DFT results

[r²SCAN+rVV10] NaOH·H₂O in Pmm2: unit cell volume = 51.54 Å³, number of atoms in the cell = 6
[LDA] intermetallic RbYAl₈ in C2/m: unit cell volume (20 atoms) = 414.9 Å³
[HSEsol] B₂AsP in I4̄2d: unit cell volume = 197.6 Å³, number of atoms in the cell = 16
[r2SCAN] IrSbTe in Pmn21: unit cell volume = 139.3 Å³, number of formula units Z = 2, volume per atom = 23.22 Å³
[rev-vdW-DF2] scandium zirconium nitride (Sc₃Zr₂N₄) in P3̄m1: unit cell volume (9 atoms) = 117.7 Å³
[r²SCAN+rVV10] Cr3N in P6322: unit cell volume (Z = 2) = 79.52 Å³
[r2SCAN] Li2MgH4 in P4122: unit cell volume (Z = 4) = 274.1 Å³, volume per atom = 9.790 Å³
[PET-OMat-S (machine-learned potential)] W4C2SiGe in P-6m2: unit cell volume = 105.8 Å³, number of atoms in the cell = 8